Calculated properties

Mg$_2$Bi$_2$O$_7$ (space group C2/m)
functional: PBEsol
volume of the unit cell (22 atoms): 325.7 Å³

Cd$_5$Be$_3$S$_7$Te (space group Cm)
functional: r2SCAN
volume of the unit cell: 695.2 Å³
number of atoms in the cell: 32

Ni2Nb2Si3Ge (space group P4mm)
functional: r2SCAN
volume of the unit cell: 108.5 Å³
number of formula units Z: 1

PdPt$_3$ (space group Pm$\bar{3}$m)
functional: EAM (force field)
volume of the unit cell: 59.63 Å³
number of formula units Z: 1

Gd$_3$S$_2$F$_4$ (space group I4/mmm)
functional: r2SCAN
volume of the unit cell (18 atoms): 296.4 Å³
volume per atom: 16.47 Å³

ThZrO$_4$ (space group P2$_1$)
functional: HSEsol
volume of the unit cell: 153.8 Å³
number of formula units Z: 2
volume per atom: 12.82 Å³

VSnSe$_4$ (space group C2/m)
functional: PBE+D3(BJ)
volume of the unit cell (Z = 2): 267.5 Å³

CsNa$_2$Ag$_3$P$_2$ (space group R$\bar{3}$m)
functional: optB86b-vdW
volume of the unit cell (hexagonal axes, 24 atoms): 583.4 Å³